## delta-WN (space group P6̄m2), Sb atom occupying a W lattice site, 5.56% Sb-doped
PBEsol results
density of states within about 0.4 eV of the Fermi level: 0.427 states/eV per atom

## Y₃ZrB₈ (space group P6/mmm)
PBE results
density of states within about 0.4 eV of the Fermi level: 0.266 states/eV per atom
energy of mixing from YB2 and ZrB2 in the P6/mmm structure: 16.27 meV/atom

## Mn₃P₂ (space group C2/m), neutral Mn vacancy defect (11-fold site), cell size N_atoms = 30
PBE results
density of states within about 0.4 eV of the Fermi level: 0.859 states/eV per atom
spin polarisation near the Fermi level: -11.23 %
net spin moment of the cell: 24.63 μB
largest spin moment on one atom: 2.414 μB

## half-Heusler MgPdSb (space group F4̄3m)
LDA results
density of states within about 0.4 eV of the Fermi level: 0.384 states/eV per atom

## AlB2-type MnB2 (space group P6/mmm), neutral Mn-on-B antisite, 24-atom cell
PBE results
density of states within about 0.4 eV of the Fermi level: 0.446 states/eV per atom
spin polarisation near the Fermi level: 2.91 %
net spin moment of the cell: 3.747 μB
largest spin moment on one atom: 2.111 μB

## TaAl₅ (space group P6₃22)
PBEsol results
density of states within about 0.4 eV of the Fermi level: 0.526 states/eV per atom
shear modulus (Hill average): 67.87 GPa
Young's modulus (Hill average): 170.2 GPa
elastic constant C11: 185.8 GPa
elastic constant C12: 64.88 GPa
elastic constant C13: 80.22 GPa

## Zr₄CN₃ (space group Pm3̄m)
PBEsol results
density of states within about 0.4 eV of the Fermi level: 0.285 states/eV per atom
shear modulus (Hill average): 169.8 GPa
Young's modulus (Hill average): 419.0 GPa
highest zone-centre vibration of the computed cell: 549.0 cm⁻¹
energy of mixing from ZrC and ZrN in the Fm-3m structure: -33.51 meV/atom
Poisson's ratio (Hill average): 0.234

## TiTaWN3 (space group P3m1)
LDA results
density of states within about 0.4 eV of the Fermi level: 0.286 states/eV per atom

## CsCl-type PtAl
LDA results
density of states within about 0.4 eV of the Fermi level: 0.331 states/eV per atom

## Nb (space group Im-3m)
rSCAN results
remark: doubtful
density of states within about 0.4 eV of the Fermi level: 1.311 states/eV per atom

## ordered Hf₀.₅Zr₀.₅V₂ (space group F4̄3m), (1,1) superlattice
r2SCAN results
density of states within about 0.4 eV of the Fermi level: 2.000 states/eV per atom

## Ta (space group Im-3m)
PBE results
density of states within about 0.4 eV of the Fermi level: 1.305 states/eV per atom
shear modulus (Hill average): 64.68 GPa
Young's modulus (Hill average): 174.9 GPa
elastic constant C11: 267.4 GPa
elastic constant C12: 161.6 GPa
elastic constant C44: 74.00 GPa
measured: shear modulus 69.2 GPa (bcc), Young's modulus 186 GPa (bulk), C11 262 GPa (single crystal, 298 K), C12 161 GPa (single crystal, 300 K), C44 81.8 GPa (single crystal, 298 K)